Simulation summary

Sn8GeC7 in P-4, No. 81 by GGA-PBEsol -> volume of the conventional unit cell 320.0 Å³, number of atoms in the cell 16